Computed values

Q: What does r2SCAN+rVV10 give for CoNi2S6 (C2/m, no. 12)?
A: The unscreened free-carrier plasma energy ħω_p is 2.53 eV, the lowest principal unscreened plasma frequency is 1.61 eV, the ħω of the lowest plasmon is 22.01 eV, the absorptance averaged over the solar spectrum in the opaque limit is 51 %, the visible light transmittance of a 10 nm film is 29 % and the width of the photon-energy range with hyperbolic dispersion is 0.00 eV.